Calculated properties

Q: What does rSCAN give for hexagonal Ag3Al5 intermetallic (P-6m2, hexagonal)?
A: The unit cell volume (8 atoms) is 131.2 Å³.

Task: estimate the DFT-PBEsol result for Ti2Sn (P63/mmc).
Answer: volume of the conventional unit cell 106.2 Å³ and number of formula units Z 2

Q: What does PET-MAD-S 1.6 (machine-learned potential) give for orthorhombic V3Pd6CuAg2 intermetallic (Cmmm, orthorhombic)?
A: The unit cell volume (Z = 2) is 351.3 Å³.

Task: estimate the r2SCAN+rVV10 result for monoclinic lead cerium bromide (PbCe2Br8) (C2/m, monoclinic).
Answer: volume of the unit cell 711.3 Å³ and number of atoms in the cell 22

Task: estimate the DFT-PBEsol result for alpha-AlTi3C2.
Answer: volume of the conventional unit cell 149.2 Å³ and number of formula units Z 2

Task: estimate the DFT-r2SCAN result for BaZrN2 (I-42d).
Answer: unit cell volume (16 atoms) 310.9 Å³

Q: What does DFT-r2SCAN give for orthorhombic CuSr2GeSi2 (Fmmm, orthorhombic)?
A: The conventional cell volume is 1104 Å³, the number of formula units Z is 8 and the volume per atom is 23.01 Å³.

Task: estimate the r2SCAN+rVV10 result for NaUCl4 (C2/m).
Answer: cell volume V 338.2 Å³ and number of atoms in the cell 12